compound & symmetry & case & functional & maximum local magnetic moment (PBEsol+U+V) [Bohr magnetons] \\
\hline
V7(PO4)6 & P-1, No. 2 & element: V & PBEsol+U+V (U and V by linear response) & 2.28 \\